| Compound | Symmetry | Functional | Remark | B/G | Longitudinal wave velocity [km/s] | Transverse sound velocity [km/s] | v_m [km/s] | Debye temperature T_D [K] | Minimum lattice contribution to the thermal conductivity [W m⁻¹ K⁻¹] |
|---|---|---|---|---|---|---|---|---|---|
| orthorhombic MoSc | Imma, No. 74 | r²SCAN | metallic, and in good metals electrons carry most of the heat | 1.97 | 5.44 | 2.99 | 3.34 | 371 | 0.89 |